Computed values

Within r2SCAN, tetragonal Ce3Mn2N6 (space group #139) is found to have a unit-cell volume of 272.4 Å³ and a number of atoms in the cell of 22.
Within LDA, orthorhombic NbMo (space group #65) is found to have a unit-cell volume (Z = 2) of 63.56 Å³ and a volume per atom of 15.89 Å³.
Within GFN1-xTB (tight binding), orthorhombic CoRuNi3Si10 (space group #44) is found to have a unit-cell volume (Z = 2) of 445.4 Å³.
Ir4As3 (space group Pnma) was studied in r2SCAN, where its unit-cell volume (28 atoms) equals 447.7 Å³.
monoclinic Na3TiF6 (space group #14) was studied in r²SCAN+U, where its unit-cell volume (20 atoms) equals 252.2 Å³.
tetragonal Sc2CoAu (space group #123) was studied in r2SCAN, where its unit-cell volume equals 71.32 Å³ and its number of formula units Z equals 1.
cubic NiPd3Si8 (space group #221) was studied in PBEsol, where its unit-cell volume (12 atoms) equals 181.9 Å³.
Within PBE, rock-salt hafnium carbide (space group #225) is found to have a unit-cell volume of 101.1 Å³ and a number of atoms in the cell of 8.
orthorhombic Cd2MgSe3 (space group #71) was studied in PBEsol, where its unit-cell volume equals 261.2 Å³, its number of atoms in the cell equals 12 and its volume per atom equals 21.77 Å³.
Within PBE, cubic Rb3TaS4 (space group #217) is found to have a unit-cell volume of 547.5 Å³ and a number of atoms in the cell of 16.
orthorhombic SrAu2Ga2 (space group #70) was studied in r2SCAN, where its unit-cell volume equals 911.0 Å³, its number of formula units Z equals 8 and its volume per atom equals 22.78 Å³.
Al3In3PAs5 (space group P1) was studied in HSE06, where its unit-cell volume (Z = 1) equals 299.8 Å³.
tetragonal In5AlP2As4 (space group #99) was studied in PBEsol, where its unit-cell volume (12 atoms) equals 255.0 Å³.
Within SevenNet-l3i5+D3(BJ) (machine-learned potential), rhombohedral Sr3Bi2S4Te2 (space group #166) is found to have a unit-cell volume (hexagonal axes, 33 atoms) of 948.5 Å³.
Li2IrAl (space group F-43m) was studied in r2SCAN, where its unit-cell volume (Z = 4) equals 209.8 Å³.
Within PBE, Al2CS (space group P3m1) is found to have a unit-cell volume (4 atoms) of 63.09 Å³.